DFT results

compound, symmetry, functional, result
orthorhombic Pd2Pt6Si, Immm, SOGGA, cell volume V 259.3 Å³; number of atoms in the cell 18
rhombohedral Ga2Al3P3N2, R3m, r2SCAN, "cell volume V (hexagonal axes, 30 atoms) 491.5 Å³"
Rb3GaF6, P21/c, r2SCAN, cell volume V (20 atoms) 362.2 Å³; volume per atom 18.11 Å³
trigonal NbTa3CN3, P3m1, AM05, cell volume V (8 atoms) 86.28 Å³
monoclinic MgCd2BeSe4, Pm, PET-MAD-S 1.6 (machine-learned potential), cell volume V (8 atoms) 200.1 Å³
triclinic Nb2NiS4, P-1, GFN1-xTB (tight binding), cell volume V 112.8 Å³; number of atoms in the cell 7
tetragonal Ga4NPSbAs, I-4, M06-SX, cell volume V 313.0 Å³; number of formula units Z 2
cubic palladium (Pd), Fm-3m, PBEsol, cell volume V 58.33 Å³; number of atoms in the cell 4
SnPt2MoS8, P2/m, r2SCAN+rVV10, cell volume V 239.1 Å³; number of atoms in the cell 12; volume per atom 19.93 Å³
trigonal BaLaPt, P-3m1, r2SCAN+rVV10, cell volume V (6 atoms) 248.3 Å³
orthorhombic Ca2FeGaO5, Ima2, r2SCAN, cell volume V (36 atoms) 441.7 Å³
ZnGeO3, R32, rigid-ion Morse (force field), cell volume V (hexagonal axes) 288.7 Å³; number of formula units Z 6